First-principles data

## cubic ordered Mg₀.₅Zn₀.₅Ag (space group Fm3̄m)
PBEsol results
wavenumber of the lowest-lying optical phonon at the Brillouin zone centre (negative if imaginary): 99.83 1/cm
mean linear expansion coefficient α at room temperature: 21.73 ppm/K
heat-capacity-weighted average of the mode Grüneisen parameters at room temperature: 2.437
heat capacity at constant pressure (300 K): 50.40 J/(mol K)
entropy at 298.15 K: 80.74 J/(mol K)

## hexagonal PdAu (space group P6̄m2)
PBEsol results
wavenumber of the lowest-lying optical phonon at the Brillouin zone centre (negative if imaginary): 65.53 1/cm
mean linear expansion coefficient α at room temperature: 11.74 ppm/K
in-plane (⊥ c) coefficient of linear thermal expansion at room temperature: 12.75 ppm/K
linear thermal expansivity along c at room temperature: 9.707 ppm/K
heat-capacity-weighted average of the mode Grüneisen parameters at room temperature: 2.573
heat capacity at constant pressure (300 K): 50.64 J/(mol K)

## rhombohedral discandium carbide (Sc2C) (space group R3̄m)
PBEsol results
wavenumber of the lowest-lying optical phonon at the Brillouin zone centre (negative if imaginary): 212.3 1/cm
mean linear expansion coefficient α at room temperature: 6.461 ppm/K
heat-capacity-weighted average of the mode Grüneisen parameters at room temperature: 0.764
heat capacity at constant pressure (300 K): 63.75 J/(mol K)
entropy at 298.15 K: 62.64 J/(mol K)

## alpha-tungsten diphosphide (WP2)
PBEsol results
wavenumber of the lowest-lying optical phonon at the Brillouin zone centre (negative if imaginary): 139.8 1/cm
mean linear expansion coefficient α at room temperature: 5.902 ppm/K
heat-capacity-weighted average of the mode Grüneisen parameters at room temperature: 1.459
heat capacity at constant pressure (300 K): 65.16 J/(mol K)
entropy at 298.15 K: 67.89 J/(mol K)